Simulation summary

When ilmenite-type SnCaO3 is calculated with DFT (r2SCAN), the mean αL (1000 K) is 8.7 10⁻⁶/K and the mean αL (1300 K) is 8.8 10⁻⁶/K. We ran DFT (r2SCAN) on ZrSi2-type HfSi2 and found that its mean αL (100 K) is 4.4 10⁻⁶/K, its mean αL (200 K) is 7.5 10⁻⁶/K, its mean αL (300 K) is 8.7 10⁻⁶/K, its mean αL (400 K) is 9.2 10⁻⁶/K, its mean αL (500 K) is 9.4 10⁻⁶/K and its mean αL (700 K) is 9.7 10⁻⁶/K. When it is measured, the linear thermal expansion coefficient is 8.6 10⁻⁶/K (298 K). When monoclinic ZrO2 is calculated with DFT (r2SCAN), the mean αL (1000 K) is 7.7 10⁻⁶/K and the mean αL (1300 K) is 7.8 10⁻⁶/K. When cubic Cd4Te3Se (P-43m) is calculated with r2SCAN+rVV10, the mean αL (100 K) is 1.9 10⁻⁶/K, the mean αL (200 K) is 4.0 10⁻⁶/K, the mean αL (300 K) is 4.4 10⁻⁶/K, the mean αL (400 K) is 4.6 10⁻⁶/K, the mean αL (500 K) is 4.7 10⁻⁶/K and the mean αL (700 K) is 4.7 10⁻⁶/K. When cubic WTi (Fd-3m) is calculated with DFT (r2SCAN), the mean αL (1000 K) is 4.4 10⁻⁶/K and the mean αL (1300 K) is 4.3 10⁻⁶/K. We ran r2SCAN+rVV10 on AgAlTe2 (I-42d) and found that its mean αL (1000 K) is 7.3 10⁻⁶/K and its mean αL (1300 K) is 7.3 10⁻⁶/K. When YZnPO (R-3m) is calculated with DFT (r2SCAN), the mean αL (100 K) is 5.5 10⁻⁶/K, the mean αL (200 K) is 9.1 10⁻⁶/K, the mean αL (300 K) is 10.4 10⁻⁶/K, the mean αL (400 K) is 10.9 10⁻⁶/K, the mean αL (500 K) is 11.2 10⁻⁶/K and the mean αL (700 K) is 11.4 10⁻⁶/K. We ran DFT (r2SCAN) on tetragonal AlCd2AgS4 (I-42m) and found that its mean αL (100 K) is 1.2 10⁻⁶/K, its mean αL (200 K) is 4.2 10⁻⁶/K, its mean αL (300 K) is 5.3 10⁻⁶/K, its mean αL (400 K) is 5.8 10⁻⁶/K, its mean αL (500 K) is 6.0 10⁻⁶/K and its mean αL (700 K) is 6.2 10⁻⁶/K. We ran DFT (r2SCAN) on calcium ferrite-type Al2MgO4 and found that its mean αL (200 K) is 6.6 10⁻⁶/K, its mean αL (300 K) is 8.8 10⁻⁶/K, its mean αL (400 K) is 10.0 10⁻⁶/K, its mean αL (500 K) is 10.6 10⁻⁶/K, its mean αL (700 K) is 11.3 10⁻⁶/K and its mean αL (1000 K) is 11.6 10⁻⁶/K. Experimentally, Al2MgO4 (cubic, Fd-3m) has a linear thermal expansion coefficient of 7.6 10⁻⁶/K (298 K). When CdZn3Se4 (P-43m) is calculated with DFT (r2SCAN), the mean αL (100 K) is 3.9 10⁻⁶/K, the mean αL (200 K) is 6.8 10⁻⁶/K, the mean αL (300 K) is 7.5 10⁻⁶/K, the mean αL (400 K) is 7.8 10⁻⁶/K, the mean αL (500 K) is 7.9 10⁻⁶/K and the mean αL (700 K) is 8.1 10⁻⁶/K. When cubic In2Si2O7 (Fd-3m) is calculated with DFT (r2SCAN), the mean αL (100 K) is 3.5 10⁻⁶/K, the mean αL (200 K) is 5.9 10⁻⁶/K, the mean αL (300 K) is 7.5 10⁻⁶/K, the mean αL (400 K) is 8.4 10⁻⁶/K, the mean αL (500 K) is 8.9 10⁻⁶/K and the mean αL (700 K) is 9.5 10⁻⁶/K. We ran DFT (r2SCAN) on RuIn3 (P42/mnm) and found that its mean αL (1000 K) is 8.5 10⁻⁶/K and its mean αL (1300 K) is 8.5 10⁻⁶/K.